| formula | symmetry | functional | magnetic moment per atom [μB per atom] |
|---|---|---|---|
| Sc3Co2Ga | P4/mmm | r²SCAN | 0.0 |